{"formula": "MoCu2O3", "sg": "P1", "xc": "r2SCAN", "magnetic moment [μB/formula unit]": 0.00}
{"formula": "Bi2OS2", "sg": "P4/nmm", "xc": "r2SCAN+D4", "total spin moment per formula unit [μB]": 0.00}
{"formula": "B2 RhMn", "xc": "PBEsol+SOC", "remark": "other calculations of this phase find no net moment", "M_tot per f.u. [μ_B]": 4.07}
{"formula": "Tm2BaO4", "sg": "Cmcm", "xc": "PBE", "remark": "4f moments left out", "net magnetic moment [μB per formula unit]": 0.00}
{"formula": "GaInZnO4", "sg": "R3m", "xc": "r2SCAN", "magnetic moment per formula unit [μB]": 0.00}
{"formula": "Bi4As2Se3", "sg": "P-3m1", "xc": "r2SCAN+D4", "magnetic moment per formula unit [μB]": 0.00}
{"formula": "NaCa2Ru2Si2", "sg": "I4/mmm", "xc": "r2SCAN", "magnetic moment [μB per formula unit]": 0.00}
{"formula": "double perovskite OsScCa2O6", "xc": "PBEsol", "remark": "not the ground state", "total spin moment [μB per formula unit]": 2.95}
{"formula": "Sr2NF", "sg": "R-3m", "xc": "r2SCAN", "M_tot per f.u. [μ_B]": 0.00}
{"formula": "Pt2Fe12SiGe", "sg": "I4/mmm", "xc": "r2SCAN", "remark": "another spin order may be lower", "net moment per formula unit [μB]": 32.69}
{"formula": "L12 Al3U", "xc": "MS2", "remark": "in its own antiferromagnetic order", "net moment [μB/formula unit]": 0.00}
{"formula": "MgBe2P2O8", "sg": "P-3c1", "xc": "r2SCAN", "total magnetic moment [μB/formula unit]": 0.00}
{"formula": "AgNi", "sg": "P4/mmm", "xc": "TPSS", "net magnetic moment [μB/formula unit]": 0.33}
{"formula": "Ti4Ni4Si7", "sg": "I4/mmm", "xc": "r2SCAN", "total magnetic moment [μB per formula unit]": 0.00}
{"formula": "Ce2CoRuSi2", "sg": "P-4m2", "xc": "PBEsol", "remark": "another spin order may be lower", "magnetic moment [μB per formula unit]": 1.41}
{"formula": "SnCs2GeBr6", "sg": "Cm", "xc": "r2SCAN+rVV10", "M_tot per f.u. [μ_B]": 0.00}
{"formula": "TaLi4O4F", "sg": "C2/m", "xc": "r2SCAN", "magnetic moment per formula unit [μB]": 0.00}
{"formula": "PdNbB", "sg": "Pnma", "xc": "r2SCAN", "net magnetic moment [μB/formula unit]": 0.00}
{"formula": "Al19Co6U2", "sg": "C2/m", "xc": "r2SCAN", "remark": "the magnetic order is undecided", "magnetic moment per formula unit [μB]": 5.56}
{"formula": "K2NiF4-type MnRb2F4", "xc": "r2SCAN+U", "magnetic moment [μB per formula unit]": 0.00}
{"formula": "NiGe2SiO7", "sg": "P1", "xc": "PBEsol", "total spin moment per formula unit [μB]": 0.00}
{"formula": "FeRuO3", "sg": "R3c", "xc": "r2SCAN", "remark": "another spin order may be lower", "net magnetic moment [μB/formula unit]": 4.00}
{"formula": "Cr14MoV", "sg": "Cmmm", "xc": "r2SCAN", "magnetic moment [μB/formula unit]": 0.18}
{"formula": "MoCrO3", "sg": "P-3", "xc": "r2SCAN+U", "total magnetic moment per formula unit [μB]": 0.00}
{"formula": "LaZn2", "sg": "P6/mmm", "xc": "r2SCAN", "net moment per formula unit [μB]": 0.41}
{"formula": "Y2Cr2S5", "sg": "P21/m", "xc": "r2SCAN+rVV10", "total spin moment per formula unit [μB]": 0.00}
{"formula": "Ga9Fe4Sc11", "sg": "Cmmm", "xc": "r2SCAN", "magnetic moment per formula unit [μB]": 0.00}
{"formula": "Ni5Gd", "sg": "P6/mmm", "xc": "rSCAN", "magnetic moment per formula unit [μB]": 8.80}
{"formula": "IrMgSr2O6", "sg": "I4/m", "xc": "r2SCAN", "net magnetic moment [μB per formula unit]": 0.00}
{"formula": "Cr2CoO7", "sg": "C2", "xc": "r2SCAN+U", "total magnetic moment per formula unit [μB]": 0.00}
{"formula": "Au5Sr", "sg": "P6/mmm", "xc": "r2SCAN", "total spin moment [μB/formula unit]": 0.00}
{"formula": "HgEu", "sg": "Pm-3m", "xc": "r2SCAN", "remark": "other calculations of this phase find no net moment", "total magnetic moment [μB per formula unit]": 7.14}